Compound	Space group	System	Method	Frequency ω at which the normalized cumulative κL reaches 50% [1/cm]	Frequency ω at which the normalized cumulative κL reaches 90% [1/cm]
SrCuScSe₃	No. 63	T = 300 K	DFT-r2SCAN	44	143
LiAuS	No. 70	T = 300 K	DFT-r2SCAN	31	109